Calculated properties

We ran DFT-r2SCAN on dipotassium telluride [Fm-3m, cubic] and found that its unit cell volume is 541.7 Å³ and its number of atoms in the cell is 12.
We ran MACE-MPA-0 (machine-learned potential) on Ta5CrMn6 [Immm, orthorhombic] and found that its volume of the conventional unit cell (24 atoms) is 334.5 Å³.
When Na2Zn3(SeO3)4 [C2/c] is calculated with HSEsol, the unit cell volume (Z = 4) is 1177 Å³.
When SbBN2 [R3m, rhombohedral] is calculated with DFT-PBEsol, the cell volume (hexagonal axes, Z = 3) is 127.0 Å³ and the volume per atom is 10.58 Å³.